| compound | symmetry | case | method | remark | result | measured |
|---|---|---|---|---|---|---|
| Na$_{3}$BiO$_{3}$ | I-43m | - | r2SCAN | - | enthalpy of formation -1.56 eV atom⁻¹ | - |
| Ge3Si13 | P1 | self-trapped hole | r2SCAN | no self-trapped carrier was found | E$_{trap}$ 0.00 eV | - |
| Hf$_{2}$FeCoIr$_{2}$In$_{2}$ | P-4m2 | - | r2SCAN | - | magnitude of C$_{Q}$(In) 20.1 MHz; highest zero-field quadrupole resonance frequency of the In nuclei 3.21 MHz | - |
| AlHf$_{4}$N$_{3}$ | P6$_{3}$/mmc | - | r2SCAN | - | magnetization M 0.00 Bohr magnetons per atom | - |
| stannite-type Ag$_{2}$ZnSnS$_{4}$ | - | Nb replacing Ag, 1 in 10 | LDA | doubtful: it includes the strain energy of another functional's geometry | substitutional energy -0.40 eV | - |
| Na6OPo2 | P-3m1 | - | PBEsol | without LO-TO splitting | highest Γ-point phonon frequency 353 cm⁻¹ | - |
| InSnMoO$_{6}$ | P4$_{2}$nm | - | r²SCAN+U | - | In phonon band center 176 cm⁻¹; Sn phonon band center 205 cm⁻¹; Mo phonon band center 257 cm⁻¹; O phonon band center 451 cm⁻¹ | - |
| Ta$_{2}$O$_{5}$ | C2/m | - | r²SCAN+rVV10 | - | spontaneous polarization P$_{s}$ 0.0 μC/cm2 | - |
| NH4Be2(BO3)F2 | R3 | - | r²SCAN+rVV10 and r²SCAN | - | frequency of the most intense Raman mode 3298 cm⁻¹; percentage of the total Raman spectral area in the strongest line 28; scattering efficiency per unit path length and solid angle of the strongest Raman peak 27 ×10⁻⁹ per cm per sr; summed Raman efficiency ΣS_i (all peaks) 96 ×10⁻⁹ per cm per sr; directionally averaged high-frequency permittivity 2.23 | - |
| Mn$_{3}$SiN | Cmcm | - | r2SCAN | - | Mn 3d orbital occupancy per atom 5.7; E$_{F}$-referenced center of mass of the occupied Mn 3d partial DOS -2.85 eV; Si 3p orbital occupancy per atom 3.2; E$_{F}$-referenced center of mass of the occupied Si 3p partial DOS -4.08 eV; N 2p orbital occupancy per atom 4.3; E$_{F}$-referenced center of mass of the occupied N 2p partial DOS -5.95 eV | - |
| Ir$_{2}$PdAl$_{3}$ | P4/mmm | on the lattice of Ir2PdGa3 | r2SCAN | - | near-Fermi-level density of states (DOS, window half-width ≈ 0.2 eV) 0.177 states/eV per atom; direction-averaged Drude plasma frequency 5.563 eV; in-plane Drude plasma frequency 5.095 eV; bare c-axis plasma frequency ω$_{p}$,c 6.396 eV; orientationally averaged ρλ figure of merit 16.13 10⁻¹⁶ Ω m²; resistivity–mean free path product in the basal plane 18.55 10⁻¹⁶ Ω m² | - |
| Cu3AsSe4 | P-43m | P substituting for Se, 1 in 16 | PBEsol | - | substitutional energy 0.50 eV | - |
| In$_{x}$Ga$_{1-x}$P (x = 0.4375)–Ge heterointerface on a (110) Ge substrate | - | - | HSE06 + spin-orbit coupling | - | VBM of the first layer relative to the second layer -1.003 eV; calculated band gap E$_{g}$ of the first layer 1.942 eV; calculated band gap E$_{g}$ of the second layer 0.716 eV | - |
| cubic Y$_{2}$O$_{3}$ | Ia-3 | B interstitial defect | r²SCAN with HSE06 band edges | further charges may be stable | no. of unpaired electrons for defect charge +3 0.00; no. of unpaired electrons for defect charge +1 0.00; no. of unpaired electrons for defect charge 0 1; no. of unpaired electrons for defect charge -1 0.00 | - |
| MoCo2Au2 | P-3m1 | - | SevenNet-l3i5 (machine-learned potential) | - | enthalpy of formation 0.24 eV atom⁻¹ | - |
| Sr$_{4}$CuAu$_{3}$ | Pmm2 | - | r2SCAN | - | σ$_{abs}$/V for a small spherical nanoparticle in water at λ = 400–700 nm 37 μm²/μm³; σ$_{abs}$/V for a small spherical nanoparticle in water at λ = 700–1350 nm 8.4 μm²/μm³ | - |
| La$_{3}$ScAl$_{2}$O$_{9}$ | P-3m1 | - | r2SCAN | - | bulk modulus B 194 GPa | - |
| Cu$_{2}$NiO$_{3}$ | Pmmn | - | a learned potential, at 300 K with vibrations, on a structure that the potential relaxed and DFT didn't | - | volume at 300 K from a machine-learned potential including vibrational effects 9.74 Å^3/atom | - |
| Gd$_{6}$BiO$_{12}$ | R-3 | at 300 K | r2SCAN | - | 50% quantile of the κ$_{L}$-weighted phonon frequency distribution 54 cm⁻¹; 90% quantile of the κ$_{L}$-weighted phonon frequency distribution 127 cm⁻¹ | - |
| MgTe | Fm-3m | - | HSE06 | - | calculated VBM–CBM gap 1.08 eV | MgTe (zincblende, F-43m): band gap 3.4 eV (direct, low temperature) |
| La2Pd2O5 | P42/m | Cl on O's site, site 8k at 0.2 0.59 0.24 | r²SCAN with HSE06 band edges | - | spectral width of the emission at T = 300 K (h⁺ capture, initial q = 0) 0.49 eV | - |
| cubic GaAs | - | Si-vacancy pair (Si$_{\mathrm{As}}$–V$_{\mathrm{Ga}}$) | r2SCAN | Si_As–v_Ga(0) can rearrange into a lower defect; Si_As–v_Ga can rearrange into a lower defect | charge-state transition level (0/2−) referenced to the VBM 0.29 eV | - |
| MnTiTe$_{4}$ | P2/m | - | r²SCAN+rVV10 | - | magnetization M 0.56 Bohr magnetons per atom | - |
| Na$_{2}$ZnSn$_{4}$Ge(110) surface | Cc | - | r2SCAN | may be polar | E$_{surf}$ 0.60 J m-2 | - |
| Ag2CuPdF6 | P21/c | - | r²SCAN+U | - | minimum copper–fluorine bond distance d$_{min}$ 1.93 Å; minimum palladium–fluorine bond distance d$_{min}$ 2.15 Å; minimum silver–fluorine bond distance d$_{min}$ 2.37 Å | - |
| La$_{4}$Fe$_{3}$C$_{5}$ | C2/m | - | r2SCAN | - | D$_{calc}$ 6.18 g/cm3 | - |
| amorphous Zr50Bi30Ti20 oxide | - | - | r²SCAN+rVV10 | a learned potential made the glass; this method failed its lab check; its conductivities tend to be low | Allen-Feldman thermal conductivity at 100 K 0.366 W/m-K; Allen-Feldman thermal conductivity at 150 K 0.518 W/m-K; Allen-Feldman thermal conductivity at 200 K 0.630 W/m-K; Allen-Feldman thermal conductivity at 250 K 0.709 W/m-K; Allen-Feldman thermal conductivity at 400 K 0.834 W/m-K; Allen-Feldman thermal conductivity at 500 K 0.872 W/m-K | - |
| YTa$_{7}$O$_{19}$ | P-6c2 | at 300 K | r2SCAN | - | median v$_{g}$ of heat-carrying phonons along the direction of lowest κ 1.8 km/s; median relaxation time of heat-carrying phonons along the lowest-κ direction 2.2 ps | - |
| V$_{2}$O$_{3}$F$_{3}$ | P1 | - | r²SCAN+U | - | V 3d orbital occupancy per atom 2.8; VBM-referenced center of mass of the occupied V 3d partial DOS -4.19 eV; O 2p orbital occupancy per atom 4.6; VBM-referenced center of mass of the occupied O 2p partial DOS -3.58 eV; F 2p orbital occupancy per atom 5.6; VBM-referenced center of mass of the occupied F 2p partial DOS -4.61 eV | - |
| Sr$_{2}$H$_{3}$F | Pmc2$_{1}$ | - | r2SCAN | - | H 1s orbital occupancy per atom 1.6; VBM-referenced center of mass of the occupied H 1s partial DOS -0.88 eV; F 2p orbital occupancy per atom 5.8; VBM-referenced center of mass of the occupied F 2p partial DOS -4.07 eV | - |
| Co$_{2}$PtSi$_{4}$ | R-3m | - | r2SCAN | - | rigidity modulus 74.3 GPa; E-modulus 198 GPa; Poisson ratio 0.33; D$_{calc}$ 7.58 g/cm3; bulk modulus −V(∂P/∂V) 192 GPa; Ranganathan–Ostoja-Starzewski anisotropy index 2.2 | - |
| SrNiAlSi$_{2}$ | I-4m2 | - | r2SCAN | - | Sr-4d N(E$_{F}$) per eV per Sr atom 0.32; Ni-3d N(E$_{F}$) per eV per Ni atom 0.41; Al-3p N(E$_{F}$) per eV per Al atom 0.069; Si-3p N(E$_{F}$) per eV per Si atom 0.21 | - |